Simulation summary

4H-SiC covered by amorphous ZnZrO3 / dielectric-dependent PBE0 (remark: a learned potential made the glass) / calculated band gap of the dielectric: 5.068 eV
GaN covered by amorphous La0.7B0.3O1.5 / dielectric-dependent PBE0 (remark: a learned potential made the glass) / calculated band gap of the dielectric: 6.001 eV
4H-SiC covered by amorphous Al0.8Y0.2O1.29N0.14 / dielectric-dependent PBE0 (remark: a learned potential made the glass) / calculated band gap of the dielectric: 6.094 eV
Ge covered by amorphous Zr0.7Si0.3O1.22N0.52 / dielectric-dependent PBE0 (remark: a learned potential made the glass; this method failed its lab check) / calculated band gap of the dielectric: 4.313 eV
1L MoS2 covered by amorphous Zr0.9Si0.1O2 / dielectric-dependent PBE0 (remark: a learned potential made the glass; this method failed its lab check) / calculated band gap of the dielectric: 5.699 eV
GaN covered by amorphous Al0.8Nb0.2O1.7 / dielectric-dependent PBE0 (remark: a learned potential made the glass) / calculated band gap of the dielectric: 6.67 eV
4H-SiC covered by amorphous Y0.6Al0.4O1.5 / dielectric-dependent PBE0 (remark: a learned potential made the glass) / calculated band gap of the dielectric: 6.205 eV